{"compound": "RbBeAs", "space_group": "P6₃/mmc, no. 194", "method": "the RPA on a second structure type (on r2SCAN's orbitals)", "relative energy ΔE of the half-Heusler structure (RPA) [meV atom⁻¹]": 843, "absolute value of the energy difference ΔE with respect to the half-Heusler (C1_b) polymorph in the random-phase approximation [meV atom⁻¹]": 843}